{"formula": "Ru6TaTi5", "sg": "Immm, no. 71", "case": "(001)-oriented surface, film 19.5 angstroms in thickness", "xc": "DFT (r2SCAN)", "mean distance to the nearest neighbour [Å]": 2.620, "distance between the film's outermost nuclei [Å]": 17.60, "shortest distance between two atoms [Å]": 2.503}